First-principles data

PBEsol predicts that BaCu$_2$Si (#166) has a unit-cell volume (hexagonal axes) of 247.1 Å³, a number of formula units Z of 3 and a volume per atom of 20.59 Å³. rev-vdW-DF2 predicts that W$_3$MoS$_2$Se$_4$Te$_2$ (#156) has a unit-cell volume of 252.0 Å³ and a number of formula units Z of 1. r²SCAN gives RbSrOsO$_4$ (#129) a unit-cell volume (Z = 2) of 206.4 Å³. SevenNet-l3i5 (machine-learned potential) predicts that BaPbZnO$_2$Br$_2$ (#8) has a unit-cell volume of 350.8 Å³, a number of atoms in the cell of 14 and a volume per atom of 25.06 Å³. PBEsol predicts that NaSnCl$_3$ (#161) has a unit-cell volume (hexagonal axes) of 844.6 Å³, a number of formula units Z of 6 and a volume per atom of 28.15 Å³. PBE0 gives Cs$_2$PbF$_6$ (#164) a unit-cell volume of 187.3 Å³, a number of atoms in the cell of 9 and a volume per atom of 20.81 Å³. r2SCAN+rVV10 predicts that Sn$_2$SbTe (#129) has a unit-cell volume of 238.6 Å³ and a number of atoms in the cell of 8. r²SCAN gives PtPd$_5$Si$_3$ (#38) a unit-cell volume of 256.0 Å³, a number of formula units Z of 2 and a volume per atom of 14.22 Å³. PET-OMat-S+D3(BJ) (machine-learned potential) predicts that ε-InSe (P-6m2) has a unit-cell volume of 234.3 Å³ and a number of atoms in the cell of 8. r²SCAN gives wurtzite InP (P63mc) a unit-cell volume (Z = 2) of 102.9 Å³ and a volume per atom of 25.73 Å³. PET-OMAD-S (machine-learned potential) predicts that Mg2SnGeAs4 (I-4) has a unit-cell volume of 417.3 Å³ and a number of formula units Z of 2. PET-OMat-S (machine-learned potential) gives Ba$_2$PBr (#166) a unit-cell volume (hexagonal axes, Z = 3) of 461.1 Å³. r²SCAN gives SrB$_2$Se$_4$ (#14) a unit-cell volume (Z = 4) of 626.4 Å³ and a volume per atom of 22.37 Å³. r²SCAN predicts that PbZn$_2$SeTe$_2$ (#156) has a unit-cell volume (Z = 1) of 187.7 Å³. r²SCAN predicts that ScMn$_4$Al$_8$ (#139) has a unit-cell volume (26 atoms) of 403.5 Å³ and a volume per atom of 15.52 Å³. vdW-DF3-opt1 gives TaCu$_2$Al (#65) a unit-cell volume of 109.0 Å³ and a number of atoms in the cell of 8. revTPSS predicts that TiCuAl$_2$ (#123) has a unit-cell volume (4 atoms) of 57.21 Å³. r²SCAN gives EuMgZn (#189) a unit-cell volume of 227.4 Å³ and a number of atoms in the cell of 9. PET-OMAD-S (machine-learned potential) predicts that WGe$_2$ (#139) has a unit-cell volume of 89.42 Å³ and a number of atoms in the cell of 6. PBEsol gives Cs4AgI3 (Cmmm) a unit-cell volume (16 atoms) of 878.8 Å³. r²SCAN predicts that Mg2OS (Pmmn) has a unit-cell volume (Z = 2) of 110.9 Å³. r²SCAN gives Zr$_8$Ge$_8$Sb$_2$AsTe$_5$ (#1) a unit-cell volume of 515.3 Å³ and a number of formula units Z of 1. PBEsol predicts that Mg$_2$Cu$_3$Si (#194) has a unit-cell volume (Z = 2) of 167.6 Å³. r2SCAN+rVV10 predicts that AgIn$_2$SbTe$_2$ (#119) has a unit-cell volume (12 atoms) of 406.6 Å³ and a volume per atom of 33.88 Å³.